Simulation summary

In experiments on CoPd3 (phase not stated), the ordered moment is 1.92 μB (for Co, neutron diffraction). When CoPd3 in P63/mmc is calculated with DFT-PBEsol, the C13 is 145.2 GPa, the C33 is 330.0 GPa, the C44 is 38.41 GPa, the largest local magnetic moment (spin contribution) is 2.121 μB, the polycrystalline Poisson's ratio ν (Hill average) is 0.375 and the longitudinal sound velocity v$_l$ (polycrystalline) is 4.942 km s⁻¹. Experimentally, CdTe (zincblende, F-43m) has a Poisson's ratio of 0.41. When trigonal CdTe (cadmium telluride) in No. 164 is calculated with DFT (LDA), the C13 is 16.88 GPa, the C33 is 56.79 GPa, the C44 is 8.83 GPa and the polycrystalline Poisson's ratio ν (Hill average) is 0.325. When ScTaO4 in I-4m2 is calculated with DFT (LDA), the C13 is 131.2 GPa, the C33 is 187.6 GPa, the C44 is 26.08 GPa, the polycrystalline Poisson's ratio ν (Hill average) is 0.371, the longitudinal sound velocity v$_l$ (polycrystalline) is 6.363 km s⁻¹ and the S-wave velocity of the polycrystalline material is 2.881 km s⁻¹. We ran DFT-PBEsol on tetragonal ordered Mg$_{0.5}$Cd$_{0.5}$SnP$_2$ in No. 82 and found that its C13 is 51.07 GPa, its C33 is 84.44 GPa, its C44 is 38.10 GPa, its polycrystalline Poisson's ratio ν (Hill average) is 0.307, its longitudinal sound velocity v$_l$ (polycrystalline) is 4.900 km s⁻¹ and its S-wave velocity of the polycrystalline material is 2.585 km s⁻¹. When tetragonal AuPt$_4$CrP in No. 123 (on the lattice of CrPt4CoP) is calculated with DFT (r2SCAN), the C13 is 219.4 GPa, the C33 is 394.1 GPa, the C44 is 64.48 GPa, the largest local magnetic moment (spin contribution) is 3.592 μB, the polycrystalline Poisson's ratio ν (Hill average) is 0.382 and the longitudinal sound velocity v$_l$ (polycrystalline) is 4.677 km s⁻¹. We ran DFT (r2SCAN) on rhombohedral SrBaSbCl in No. 160 and found that its C13 is 16.25 GPa, its C33 is 24.53 GPa, its C44 is 13.27 GPa, its polycrystalline Poisson's ratio ν (Hill average) is 0.300, its longitudinal sound velocity v$_l$ (polycrystalline) is 2.976 km s⁻¹ and its S-wave velocity of the polycrystalline material is 1.592 km s⁻¹. We ran DFT-PBEsol on tetragonal CaRb$_2$Cl$_2$Br$_2$ in No. 139 and found that its C13 is 8.02 GPa, its C33 is 33.75 GPa, its C44 is 4.89 GPa, its polycrystalline Poisson's ratio ν (Hill average) is 0.297, its longitudinal sound velocity v$_l$ (polycrystalline) is 3.159 km s⁻¹ and its S-wave velocity of the polycrystalline material is 1.696 km s⁻¹. When tetragonal CuIr in No. 129 is calculated with optB86b-vdW, the C13 is 183.6 GPa, the C33 is 242.9 GPa, the C44 is 137.6 GPa, the polycrystalline Poisson's ratio ν (Hill average) is 0.296, the longitudinal sound velocity v$_l$ (polycrystalline) is 4.785 km s⁻¹ and the S-wave velocity of the polycrystalline material is 2.576 km s⁻¹. When HfPd2In in P4/mmm is calculated with hybrid DFT (HSE06), the C13 is 90.14 GPa, the C33 is 164.7 GPa, the C44 is 31.33 GPa, the polycrystalline Poisson's ratio ν (Hill average) is 0.353, the longitudinal sound velocity v$_l$ (polycrystalline) is 3.928 km s⁻¹ and the S-wave velocity of the polycrystalline material is 1.873 km s⁻¹. We ran DFT-PBEsol on tetragonal Al$_3$Co$_4$Mo in No. 123 and found that its C13 is 159.6 GPa, its C33 is 299.5 GPa, its C44 is 132.2 GPa, its largest local magnetic moment (spin contribution) is 0.761 μB, its polycrystalline Poisson's ratio ν (Hill average) is 0.285 and its longitudinal sound velocity v$_l$ (polycrystalline) is 6.892 km s⁻¹. We ran hybrid DFT (HSE06) on FrYO2 in P63/mmc and found that its C13 is 29.64 GPa, its C33 is 148.5 GPa, its C44 is 19.85 GPa, its polycrystalline Poisson's ratio ν (Hill average) is 0.287, its longitudinal sound velocity v$_l$ (polycrystalline) is 4.316 km s⁻¹ and its S-wave velocity of the polycrystalline material is 2.358 km s⁻¹. When tetragonal YCaS$_2$ in No. 123 is calculated with DFT-PBEsol, the C13 is 21.58 GPa, the C33 is 201.5 GPa, the C44 is 37.56 GPa, the polycrystalline Poisson's ratio ν (Hill average) is 0.236, the longitudinal sound velocity v$_l$ (polycrystalline) is 6.346 km s⁻¹ and the S-wave velocity of the polycrystalline material is 3.729 km s⁻¹.